First-principles data

monoclinic UKBS4 (space group P2_1/m) | DFT-HSE06 | theoretical E_gap: 2.04 eV
Cu2CdO3 (space group Pmmn) | DFT-r2SCAN | theoretical E_gap: 1.18 eV
tetragonal AuCsSe2 (space group P4/mbm) | DFT-HSE06 | theoretical E_gap: 1.70 eV
orthorhombic Au3PSe4 (space group Pmn2_1) | PBE0 | theoretical E_gap: 1.84 eV
monoclinic Rh3Sc2O8 (space group C2/m) | DFT-HSE06 | theoretical E_gap: 0.25 eV
C6H8N2O2 (space group P21/c), at 4.5 GPa | DD-PBE0 | theoretical E_gap: 3.88 eV
FrHoCdSe3 (space group Cmcm) | DFT-HSE06 (remark: 4f levels left out) | theoretical E_gap: 2.97 eV
CsMnFeCl6 (space group P312) | HSE12s (remark: not the ground state) | theoretical E_gap: 3.17 eV
monoclinic Ir2CaSrO6 (space group C2/m), 2/2 superlattice | OFR2 | theoretical E_gap: 0.00 eV
orthorhombic LuLiCs2As2 (space group Ibam) | DFT-HSE06 | theoretical E_gap: 1.82 eV
monoclinic HfO2 (space group P2_1/c), -1.5% biaxial strain parallel to (001) | HSE06@PBE | theoretical E_gap: 5.91 eV; vs expt.: unstrained HfO2 (monoclinic, P21/c): band gap 6.0 eV (approximate)
tetragonal TlNaF2 (space group P4/nmm) | r²SCAN+rVV10 | theoretical E_gap: 3.33 eV